Computed values

1. MoOI2 (C2/m): r2SCAN+U+rVV10 absolute local spin moment on Mo including SOC 1.13 Bohr magnetons, absolute local spin moment on O including SOC 0.20 Bohr magnetons
2. trigonal Sn2ZrS3Se3 (#156), +1.5% uniaxial deformation along [11-20], cell otherwise fixed: rVV10 lowest zone-centre optic mode frequency (negative when imaginary) 20.88 cm-1
3. Ta2NbW (P4/mmm): r2SCAN number of 5d electrons per tantalum atom in filled states 4.0, centroid of the occupied Ta 5d PDOS (EF = 0) -1.86 eV, number of 4d electrons per niobium atom in filled states 4.3, centroid of the occupied Nb 4d PDOS (EF = 0) -1.80 eV, number of 5d electrons per tungsten atom in filled states 5.0, centroid of the occupied W 5d PDOS (EF = 0) -1.93 eV
4. orthorhombic Pt4TiMg3 (#51): r2SCAN ratio of absorption cross-section to particle volume for a small sphere suspended in water at wavelengths of 400 to 700 nm 14 μm²/μm³, ratio of absorption cross-section to particle volume for a small sphere suspended in water at wavelengths of 700 to 1350 nm 4.7 μm²/μm³
5. ZrOsTe (F-43m): r2SCAN ρ 10.73 g/cc, energy relative to competing phases 196 meV/atom, atomization energy per atom 5.91 eV atom⁻¹
6. tetragonal CuRhLa2As2O2 (#115): r2SCAN average self-force constant of La 161 N/m, average self-force constant of Rh 134 N/m, average self-force constant of Cu 71 N/m, average self-force constant of As 131 N/m, average self-force constant of O 124 N/m
7. tetragonal cesium tellurate (#121), at the lattice parameters of Rb2TeO4: r2SCAN mean nearest-neighbour distance 2.106 Å, average distance from the Cs site to its 4 nearest neighbors 2.836 Å
8. monoclinic GaPd6Sr2Si (#12): r2SCAN number of 3p electrons per silicon atom in filled states 2.9, centroid of the occupied Si 3p PDOS (EF = 0) -3.60 eV
9. cubic U3MgK4O12 (#229): r2SCAN shifted to the HSE06 gap photon energy hν at the 10 per micron onset of direct absorption 4.41 eV, direct absorption coefficient at 589 nm 0.00 per μm, ideal solar conversion efficiency of a 0.5 micron thick PV cell without phonon-assisted absorption 0.0 %
10. triclinic Ag2VO6As (#2), hole-type charge carriers: HSE06+SOC (remark: The holes are so heavy that they may hop rather than move in bands, which the calculation assumes) (S²σ/τ)_max at room temperature 10 ×10¹⁰ W/(m K² s), (S²σ/τ)_max at T = 600 K 13 ×10¹⁰ W/(m K² s), (S²σ/τ)_max at T = 900 K 14 ×10¹⁰ W/(m K² s)
11. AlInGa4P4Sb2 (P1): optB86b-vdW (remark: doubtful: it includes the strain energy of another functional's geometry) E_form -0.28 eV atom⁻¹
12. TaSeS2 (Pnma): r2SCAN number of 5d electrons per tantalum atom in filled states 3.6, number of 4p electrons per selenium atom in filled states 4.2, centroid of the occupied Se 4p PDOS (EF = 0) -3.43 eV, number of 3p electrons per sulfur atom in filled states 4.4, centroid of the occupied S 3p PDOS (EF = 0) -3.73 eV